r²SCAN+U gives UBrF2 (Cmcm) a nearest neighbours (U–F) of 2.45 Å and a nearest neighbours (U–Br) of 3.04 Å.

DFT-r2SCAN gives Na4(AsO4)(OH) (Pnma) a distance to the next valence band of 0.00 eV.

DFT-HSE06 gives Cu<sub>2</sub>InGaS<sub>4</sub> (No. 82) a computed least direct gap of 1.67 eV and a computed band gap with spin-orbit coupling of 1.66 eV.

r²SCAN with HSE06 band edges predicts that the H interstitial (H<sub>i</sub>) in Mg<sub>2</sub>(BO<sub>3</sub>)F (No. 62) has a transition level above valence band (+1/-1) of 4.15 eV and a transition level below conduction band (+1/-1) of 2.39 eV.

DFT-PBEsol gives Zr<sub>6</sub>Al<sub>2</sub>BC (No. 166) a formation energy of -0.5 eV/atom.

DFT-r2SCAN predicts that YAg<sub>2</sub>Zn<sub>3</sub> (No. 191) has a shear modulus of 42.8 GPa, a Young's modulus of 112 GPa, a Poisson ratio of 0.30, a density of 7.74 g/cm³, a hydrostatic bulk modulus of 94.8 GPa and a universal anisotropy index of 0.14.

DFT-r2SCAN gives LaCr2Al20 (Fd-3m) a permittivity at 633 nm (ε1) of -18 and a permittivity at 633 nm (ε2) of 30.

DFT-r2SCAN predicts that V<sub>4</sub>MoCr<sub>3</sub> (No. 47) has a volume of 13 Å³/atom.

r²SCAN+U+rVV10 shifted to the HSE06 gap gives Na<sub>2</sub>PbNiCl<sub>6</sub> (No. 146) an onset of direct absorption at 1 per μm of 3.82 eV, a computed onset above band gap of 0.04 eV, an onset of direct absorption at 10 per μm of 3.93 eV, a direct absorption at 589 nm of 0.00 per μm and an efficiency of an ideal solar cell 0.5 μm thick by direct absorption of 0.2 %.

DFT-r2SCAN gives YNi<sub>4</sub>In<sub>6</sub>(20-21) (No. 187) (spin polarisation off) a surface energy of 1.0 J/m2.

DFT-r2SCAN predicts that Ba<sub>2</sub>SrRuO<sub>6</sub> (No. 225) has a mean field temperature of 152 K, a Curie Weiss temperature of 152 K and a magnon bandwidth of 69 meV.

DFT-r2SCAN predicts that lithium lanthanum tungstate (LiLaW<sub>2</sub>O<sub>8</sub>) (No. 2) has a formation energy of -2.7 eV/atom.

DFT-r2SCAN gives RhCu4 (I4/m) a volume of 12 Å³/atom.

r²SCAN+U predicts that Ba<sub>2</sub>VO<sub>3</sub>F (No. 59) has a formation energy of -3.1 eV/atom.

r²SCAN+rVV10 predicts that Na<sub>2</sub>HgGeBr<sub>6</sub> (No. 146) has an electron mass (in the ab plane) of 0.94 m_e.

r²SCAN with HSE06 band edges gives Y on the As site (Y<sub>As</sub>) in chernovite-(Y) (yttrium arsenate) (growth conditions most conducive to defect formation) a formation energy with Fermi level at valence band top (charge +4) of 0.83 eV, a formation energy with Fermi level at valence band top (charge +3) of 0.95 eV, a formation energy with Fermi level at valence band top (charge +2) of 1.93 eV, a formation energy with Fermi level at valence band top (charge +1) of 2.96 eV, a formation energy with Fermi level at valence band top (charge -1) of 7.50 eV and a formation energy with Fermi level at valence band top (charge -2) of 10.28 eV.

DFT-r2SCAN predicts that CaGaO(BO<sub>3</sub>) (No. 37) has a strongest Raman line of 645 cm-1, a strongest Raman line percent of area of 21, a strongest Raman line efficiency of 24 ×10⁻⁹ per cm per sr, a total Raman efficiency of 120 ×10⁻⁹ per cm per sr and a mean electronic permittivity of 2.71.

r²SCAN+rVV10 predicts that C<sub>2</sub>H<sub>8</sub>I<sub>3</sub>NSn (No. 33) has a mean Bader charge (N) of -1.09 e, a mean Bader charge (H) of 0.17 e, a mean Bader charge (Sn) of 0.95 e, a mean Bader charge (C) of 0.24 e and a mean Bader charge (I) of -0.57 e.

DFT-r2SCAN predicts that La<sub>3</sub>FeAl<sub>3</sub>Ge<sub>2</sub> (No. 189) has a net magnetic moment of 0.0 μB/atom.

HSE06 + spin-orbit coupling gives holes in AuAsS (Pca21) a Seebeck coefficient at 900 K (doping 1e+18 per cm³) of 325 μV/K, a Seebeck coefficient at 900 K (doping 1e+19 per cm³) of 477 μV/K, a Seebeck coefficient at 900 K (doping 1e+20 per cm³) of 288 μV/K and a Seebeck coefficient at 900 K (doping 1e+21 per cm³) of 105 μV/K.

DFT-r2SCAN predicts that CaAlAsO (P63mc) has a strongest infrared line of 358 cm-1, a strongest infrared line's intensity of 1195 km/mol, a total infrared intensity of 2479 km/mol and a highest polar longitudinal frequency of 794 cm-1.

DFT-r2SCAN predicts that nickel-titanium glass (65 at.% Ni and 35 at.% Ti) (remark: a learned potential made the glass; some cells are partly ordered) has a density of 7.32 g/cm³.

DFT-r2SCAN predicts that HfRh<sub>6</sub>Ga (No. 123) has a bulk modulus of 239 GPa.

r²SCAN+rVV10 and r²SCAN gives MgCdTe2 (Pmn21) a strongest infrared line of 244 cm-1, a strongest infrared line's intensity of 167 km/mol, a total infrared intensity of 753 km/mol and a highest polar longitudinal frequency of 275 cm-1.

DFT-r2SCAN gives Sr<sub>4</sub>TaP (No. 164) an energy above competing phases of 73 meV/atom and a states at Fermi level of 0.58 per eV per atom.

DFT-r2SCAN gives Sr<sub>3</sub>Si<sub>5</sub> (No. 43) a colour CIELAB (L*) of 70, a colour CIELAB (a*) of -2, a colour CIELAB (b*) of 2 and a colour CIELAB (C*) of 3.

DFT-r2SCAN predicts that Hf<sub>2</sub>Mo<sub>3</sub>Si(21-30) (No. 194) has a work function of 3.8 eV.

DFT-r2SCAN predicts that Fe<sub>5</sub>Si<sub>2</sub>B(101) (No. 140) (outermost layer Fe, subsurface Si) has a surface energy of 1.9 J/m2.

SCAN gives Be<sub>19</sub>SiO<sub>2</sub>N<sub>10</sub> (No. 194) a volume of 7 Å³/atom.

HSE06 + spin-orbit coupling gives ScInS<sub>2</sub> (No. 160) a undoped conductivity over relaxation time (a, 600 K) of 0.0011 ×10¹⁸ per Ω m s, a undoped conductivity over relaxation time (a, 900 K) of 0.037 ×10¹⁸ per Ω m s, a undoped conductivity over relaxation time (c, 600 K) of 0.0026 ×10¹⁸ per Ω m s and a undoped conductivity over relaxation time (c, 900 K) of 0.081 ×10¹⁸ per Ω m s.

r²SCAN+rVV10 gives rhodium(001) deposited on O-terminated delafossite-type PtCoO<sub>2</sub>(01−11) a work of separation of 2.76 J/m², a work of adhesion (at most twice the metal's surface energy) of 2.76 J/m², a contact angle of 96 degrees and a spacing of 1.52 Å.

r²SCAN+U gives the (001) surface of NiFeO(PO<sub>4</sub>) (No. 62) (outermost layer 2 O, subsurface Fe) a moment within spheres of topmost atoms (Fe) of 3.70 μB and a moment within spheres of topmost atoms (Ni) of 1.66 μB.